crystal; space group; system; method; remark; top optical phonon [cm-1]
trigonal GaSnAsO6; P-31c; -; r²SCAN; without LO-TO splitting; 758
monoclinic Hg2Zn4TeSSe4; C2; shear strain of +3.6% between the [100] and [010] directions; HSE; without LO-TO splitting; 285